In3CrF6 (12-32) surface (R-3), terminated by In over F (out of InF2), F, InF (out of InF2), 2 F and F by r2SCAN+U → E_surf 0.16 J/m^2